compound & symmetry & functional & result \\
\hline
In₄Al₂P₃Sb₃ & R3, #146 & GGA-PBEsol & volume of the conventional unit cell (hexagonal axes) 1002 Å³; number of atoms in the cell 36; volume per atom 27.83 Å³ \\
ReTeS & F4̄3m, #216 & r2SCAN meta-GGA & volume of the conventional unit cell (48 atoms) 1040 Å³ \\
KVCl6 & C2/c & r2SCAN+rVV10 & volume of the conventional unit cell 763.8 Å³; number of formula units Z 4 \\
Si₃CSe₈ & C2, #5 & HSE06 hybrid DFT & volume of the conventional unit cell 705.9 Å³; number of formula units Z 2 \\
In₃AlSb₄ & P3m1, #156 & GGA-PBEsol & volume of the conventional unit cell (8 atoms) 266.0 Å³ \\
cubic perovskite RbHgF₃ & - & r2SCAN+rVV10 & volume of the conventional unit cell (Z = 1) 92.00 Å³ \\
Cd₄Sn₂SeS₇ & Pm, #6 & GGA-PBEsol & volume of the conventional unit cell 365.8 Å³; number of formula units Z 1 \\
HfSnO₄ & I4₁md, #109 & SevenNet-l3i5 (machine-learned potential) & volume of the conventional unit cell 304.6 Å³; number of formula units Z 4 \\
Mo₂S₃Te & Pmc2₁, #26 & r2SCAN+rVV10 & volume of the conventional unit cell 240.5 Å³; number of formula units Z 2; volume per atom 20.04 Å³ \\
Rb₂AgBi & Cmcm, #63 & r2SCAN+rVV10 & volume of the conventional unit cell (16 atoms) 617.3 Å³; volume per atom 38.58 Å³ \\
AlB2-type ScB2 & P6/mmm & r2SCAN+D4 & volume of the conventional unit cell 29.82 Å³; number of formula units Z 1 \\
half-Heusler ZrNiSn & F-43m & GGA-PBEsol & volume of the conventional unit cell 223.7 Å³; number of formula units Z 4 \\
Au2MoS4 & I-4 & r2SCAN+rVV10 & volume of the conventional unit cell 333.8 Å³; number of formula units Z 2; volume per atom 23.84 Å³ \\
Sr2Hg4AlInSi2 & C2 & GGA-PBEsol & volume of the conventional unit cell (20 atoms) 465.7 Å³ \\
PbCO4 & I41md & PBE+D3(BJ) & volume of the conventional unit cell (Z = 4) 383.6 Å³ \\
CoAgAl₂ & P4/mmm, #123 & SevenNet-l3i5 (machine-learned potential) & volume of the conventional unit cell 56.23 Å³; number of formula units Z 1 \\
CdZnTe2 & R-3m & PET-OMat-S (machine-learned potential) & volume of the conventional unit cell (hexagonal axes, 12 atoms) 317.5 Å³ \\
BaAgBi3 & I4mm & r2SCAN meta-GGA & volume of the conventional unit cell 337.1 Å³; number of formula units Z 2 \\
TiHf2VSi4 & Pmmm & MACE-MPA-0 (machine-learned potential) & volume of the conventional unit cell (Z = 1) 124.1 Å³ \\
HfZrSe₄ & P4̄m2, #115 & GGA-PBE & volume of the conventional unit cell 144.5 Å³; number of formula units Z 1; volume per atom 24.08 Å³ \\
InSe & P1̄, #2 & r2SCAN+D3(BJ) & volume of the conventional unit cell 107.4 Å³; number of atoms in the cell 4; volume per atom 26.84 Å³ \\
Ag₆As₂O₆SeS & R3, #146 & HSE06 hybrid DFT & volume of the conventional unit cell (hexagonal axes, Z = 3) 889.4 Å³; volume per atom 18.53 Å³ \\
CoThI & P-3m1 & r2SCAN+rVV10 & volume of the conventional unit cell (Z = 2) 164.8 Å³ \\
Ge₃Si₄C₇ & R3m, #160 & vdW-DF3-opt2 & volume of the conventional unit cell (hexagonal axes, Z = 3) 466.8 Å³ \\
Bi₂CuFeO₆ & R3, #146 & r2SCANh & volume of the conventional unit cell (hexagonal axes) 359.1 Å³; number of formula units Z 3 \\
YAg & Cmcm, #63 & r2SCAN meta-GGA & volume of the conventional unit cell (8 atoms) 196.9 Å³ \\
Co₅Pt₁₃Sn₂ & P4/mmm, #123 & GGA-PBE & volume of the conventional unit cell 301.6 Å³; number of atoms in the cell 20; volume per atom 15.08 Å³ \\
Cs₂BaBe₂F₈ & R3̄m, #166 & r2SCAN meta-GGA & volume of the conventional unit cell (hexagonal axes, 39 atoms) 649.0 Å³ \\
HfTiC & Cmmm, #65 & PET-MAD-S 1.6 (machine-learned potential) & volume of the conventional unit cell 174.7 Å³; number of atoms in the cell 12 \\
Ni₃Mo₂N₄ & Pc, #7 & r2SCAN meta-GGA & volume of the conventional unit cell 394.2 Å³; number of atoms in the cell 36 \\
Bi₃Ga₄S₄ & P312, #149 & rev-vdW-DF2 & volume of the conventional unit cell 618.9 Å³; number of atoms in the cell 22; volume per atom 28.13 Å³ \\
Cd₂HgS₂Se & P3m1, #156 & TPSS & volume of the conventional unit cell 165.8 Å³; number of atoms in the cell 6 \\